r2SCAN+rVV10 gives monoclinic Cs₂ThI₄Br₂ (space group C2/m) a ΔE_hull of 5 meV/atom, an energy of cohesion of 3.64 eV per atom, a volumetric mass density of 4.89 g/cc and an energy of formation including the spin-orbit interaction of -1.773 eV per atom.
r2SCAN+rVV10 gives rhombohedral La₂(C₃H₂O₆)₃·6H₂O (space group R32) a ΔE_hull of 74 meV/atom, an energy of cohesion of 4.91 eV per atom and a volumetric mass density of 2.28 g/cc.
r2SCAN+rVV10 predicts that trigonal WMo₂Te₄Se₂ (space group P3m1) has a ΔE_hull of 42 meV/atom, an energy of cohesion of 4.35 eV per atom, a volumetric mass density of 7.83 g/cc and an energy of formation including the spin-orbit interaction of -0.353 eV per atom.
r2SCAN predicts that rhombohedral Y₆RhO₁₂ (space group R-3) has a ΔE_hull of 30 meV/atom, an energy of cohesion of 6.57 eV per atom and a volumetric mass density of 5.39 g/cc.
r2SCAN+rVV10 gives trigonal CsAg₃SeS (space group P3m1) a ΔE_hull of 40 meV/atom, an energy of cohesion of 3.16 eV per atom and a volumetric mass density of 5.21 g/cc.
r2SCAN+U gives monoclinic Gd₃Fe₄CmO₁₂ (space group Pm) a ΔE_hull of 1 meV/atom, a volumetric mass density of 8.10 g/cc, a total magnetic moment of 0.00 μB per formula unit and an energy of formation including the spin-orbit interaction of -2.786 eV per atom.
r2SCAN predicts that KBS3 (space group P21/c) has a ΔE_hull of 12 meV/atom, an energy of cohesion of 4.01 eV per atom and a volumetric mass density of 2.15 g/cc.
r2SCAN gives tetragonal perovskite SrHfO₃ a ΔE_hull of 7 meV/atom, an energy of cohesion of 6.98 eV per atom, a volumetric mass density of 7.63 g/cc and an energy of formation including the spin-orbit interaction of -3.643 eV per atom. Experimentally, SrHfO3 (Pnma) has a formation enthalpy of -426.26 kcal/mol, or -3.6969 eV/atom (298 K). Experimentally, SrHfO3 (orthorhombic perovskite, Pnma) has a density of 7.6 g/cm³.
r2SCAN gives hexagonal Ca₄Cu₃Zn₂As₅ (space group P6₃/mmc) a ΔE_hull of 0.0 meV/atom, an energy of cohesion of 3.56 eV per atom and a volumetric mass density of 5.04 g/cc.
r2SCAN gives triclinic Ag₃(AsO₄)₂ (space group P1) a ΔE_hull of 115 meV/atom, an energy of cohesion of 3.55 eV per atom and a volumetric mass density of 4.93 g/cc.
r2SCAN gives hexagonal Gd₃AgSiS₇ (space group P6₃) a ΔE_hull of 0.0 meV/atom, an energy of cohesion of 5.06 eV per atom and a volumetric mass density of 5.47 g/cc.
r2SCAN+rVV10 gives monoclinic Li₃GdI₂Br₄ (space group C2) a ΔE_hull of 23 meV/atom, an energy of cohesion of 3.52 eV per atom, a volumetric mass density of 4.42 g/cc and an energy of formation including the spin-orbit interaction of -1.718 eV per atom.
r2SCAN+U gives monoclinic Bi₂CoO₅ (space group C2/c) a ΔE_hull of 133 meV/atom, a volumetric mass density of 7.49 g/cc and an energy of formation including the spin-orbit interaction of -1.021 eV per atom.
r2SCAN gives tetragonal K₄AgF₅ (space group I4/m) a ΔE_hull of 19 meV/atom, an energy of cohesion of 3.63 eV per atom and a volumetric mass density of 3.34 g/cc.
r2SCAN+U predicts that monoclinic MnFe₃(PO₄)₄ (space group Pc) has a ΔE_hull of 7 meV/atom and a volumetric mass density of 3.63 g/cc.
r2SCAN predicts that Ba3CuSb2O9 (space group Cmc21) has a ΔE_hull of 0.0 meV/atom, an energy of cohesion of 4.89 eV per atom, a volumetric mass density of 6.79 g/cc and an energy of formation including the spin-orbit interaction of -2.172 eV per atom.